First-principles data

CHGNet 0.3.0 (machine-learned potential) predicts that C40 TaSi2 (P6422) has a unit-cell volume (Z = 3) of 132.0 Å³.
GGA-PBEsol predicts that orthorhombic Al₆NiCo₅ (Immm, #71) has a unit-cell volume of 272.2 Å³ and a number of atoms in the cell of 24.
PET-OMat-S (machine-learned potential) gives tetragonal TlAuMg₄ (I422, #97) a unit-cell volume (12 atoms) of 271.4 Å³ and a volume per atom of 22.61 Å³.
PET-OMat-S (machine-learned potential) predicts that monoclinic CuCo₅ (P2/m, #10) has a unit-cell volume (6 atoms) of 66.04 Å³ and a volume per atom of 11.01 Å³.
SevenNet-l3i5 (machine-learned potential) gives orthorhombic BiAuOS (Cmme, #67) a unit-cell volume of 296.3 Å³ and a number of formula units Z of 4.
r2SCAN meta-GGA predicts that trigonal LaCsS₂O₈ (P-3m1, #164) has a unit-cell volume of 239.6 Å³ and a number of atoms in the cell of 12.
DFT-LDA gives tetragonal HgCs₂GeSe₄ (I-4, #82) a unit-cell volume of 509.9 Å³ and a number of formula units Z of 2.
WC predicts that tetragonal ZnLiKS₂ (I-4m2, #119) has a unit-cell volume of 201.4 Å³ and a number of formula units Z of 2.
HSE06 hybrid DFT gives LaNiN2 (P4/mmm) a unit-cell volume of 52.38 Å³ and a number of formula units Z of 1.
GGA-PBEsol predicts that monoclinic CuCo₂ (P2/m, #10) has a unit-cell volume (6 atoms) of 64.23 Å³.
r2SCAN+rVV10 predicts that trigonal CeHIBr (P-3m1, #164) has a unit-cell volume (Z = 2) of 214.4 Å³.
GGA-PBEsol predicts that hexagonal VLiTe₂ (P6₃/mmc, #194) has a unit-cell volume of 167.4 Å³, a number of atoms in the cell of 8 and a volume per atom of 20.93 Å³.
MACE-MPA-0 (machine-learned potential) gives rhombohedral Mg₂AsCl (R3m, #160) (remark: doubtful: it relaxed to a cell whose proportions differ from the given one's by over 8%) a unit-cell volume (hexagonal axes) of 331.0 Å³, a number of atoms in the cell of 12 and a volume per atom of 27.58 Å³.
GGA-PBEsol predicts that orthorhombic AlGaCu₂O₄ (Pnnm, #58) has a unit-cell volume of 166.5 Å³ and a number of formula units Z of 2.
r2SCAN+U predicts that VO₂(M1) has a unit-cell volume of 118.2 Å³, a number of formula units Z of 4 and a volume per atom of 9.850 Å³.
r2SCAN+rVV10 predicts that Au2Sn2Si3P6 (I-42m) has a unit-cell volume of 1052 Å³ and a number of atoms in the cell of 52.
GGA-PBEsol predicts that rhombohedral PtTa (R-3m, #166) has a unit-cell volume (hexagonal axes, 6 atoms) of 96.76 Å³.
r2SCAN meta-GGA predicts that perovskite TiGdO₃ has a unit-cell volume of 234.8 Å³ and a number of atoms in the cell of 20.
r2SCAN+rVV10 predicts that orthorhombic IrLu₂ (Pnma, #62) has a unit-cell volume of 266.4 Å³ and a number of atoms in the cell of 12.
HSE06 hybrid DFT predicts that rhombohedral MnHg₃S₄ (R3m, #160) has a unit-cell volume (hexagonal axes) of 601.2 Å³ and a number of formula units Z of 3.
HSEsol gives triclinic Ga₈Zn₁₂Cd₃PbAg₈S₃₂ (P1, #1) a unit-cell volume (64 atoms) of 1343 Å³.
rev-vdW-DF2 gives GeSSe (Pmn21) a unit-cell volume of 259.8 Å³ and a number of atoms in the cell of 12.
GGA-PBEsol predicts that filled skutterudite Fe₄LaSb₁₂ has a unit-cell volume of 743.6 Å³ and a number of formula units Z of 2.
r2SCAN meta-GGA predicts that orthorhombic HfSi₂ (Fddd, #70) has a unit-cell volume of 383.1 Å³ and a number of formula units Z of 8.
r2SCAN meta-GGA gives tetragonal Zn₄Ir₂Ni (I4/mmm, #139) a unit-cell volume (14 atoms) of 200.9 Å³ and a volume per atom of 14.35 Å³.
r2SCAN meta-GGA gives tetragonal NiZr₂Mg (P4mm, #99) a unit-cell volume (Z = 1) of 76.92 Å³.
r2SCAN meta-GGA predicts that B2 ZnEr (Pm-3m, #221) has a unit-cell volume of 43.18 Å³ and a number of atoms in the cell of 2.
SevenNet-l3i5 (machine-learned potential) predicts that orthorhombic CoReB (Pnma, #62) has a unit-cell volume of 120.5 Å³ and a number of atoms in the cell of 12.
r2SCAN+D3(BJ) predicts that Bi6Se2S4Te3 (Cm) has a unit-cell volume of 887.0 Å³ and a number of atoms in the cell of 30.
GGA-PBEsol gives green phase CuDy₂BaO₅ a unit-cell volume (36 atoms) of 481.0 Å³.
PET-OMat-S (machine-learned potential) predicts that CdPbO2 (P4/mmm) has a unit-cell volume (Z = 1) of 64.18 Å³.
vdW-DF3-opt1 predicts that orthorhombic Ga₂B₂NAs₃ (Amm2, #38) has a unit-cell volume (16 atoms) of 245.1 Å³ and a volume per atom of 15.32 Å³.